The (110) surface of Sc2VIr5B2 in P4/mbm (ending in half a plane of V over ScIr2) was studied in DFT (r2SCAN), where its surface energy σ equals 2.58 J/m^2.
Within hybrid DFT (HSE06), a (010)-oriented surface of Hf5C4N in Immm (9.2 Å film) (remark: doubtful: it includes the strain energy of another functional's geometry) is found to have a surface energy σ of 1.82 J/m^2.
Within DFT (r2SCAN), a (331)-oriented surface of half-Heusler ScRhTe (remark: may be polar) is found to have a surface energy σ of 1.27 J/m^2.
Within r2SCAN+rVV10, a (100)-oriented surface of GaAlSe3 in Pnma is found to have a surface energy σ of 0.28 J/m^2.
A (11-20)-oriented surface of AuBi2Te in R-3m (4.2 Å film) was studied in DFT (r2SCAN), where its surface energy σ equals 0.28 J/m^2.
A (10-10)-oriented surface of V12Cu3Ga4AlN4 in R3 was studied in DFT (r2SCAN), where its surface energy σ equals 2.57 J/m^2.
Within AM05, a (001)-oriented surface of Mn2Ni4Zn3 in C2/m (14.7 Å film) (remark: doubtful: it includes the strain energy of another functional's geometry) is found to have a surface energy σ of 2.26 J/m^2.
The (10-10) surface of BiAlIrO6 in P-31c (ending in Al (out of AlIr) over half a plane of O, half a plane of O, Ir (out of AlIr) and Bi2O4) was studied in DFT (r2SCAN), where its surface energy σ equals 1.00 J/m^2.
Within r2SCAN+rVV10, a (132)-oriented surface of HgZn2Se3 in Imm2 is found to have a surface energy σ of 0.46 J/m^2.
Within HSE12s, a (100)-oriented surface of BaAg2Bi2 in P4/nmm (7.4 Å film) (remark: doubtful: it includes the strain energy of another functional's geometry) is found to have a surface energy σ of 0.55 J/m^2.
A (100)-oriented surface of Pd6TeO8 in Fm-3m was studied in r2SCAN+rVV10, where its surface energy σ equals 1.10 J/m^2.
The (102) surface of CaAgGa6 in P4/mmm was studied in DFT (r2SCAN), where its surface energy σ equals 0.79 J/m^2.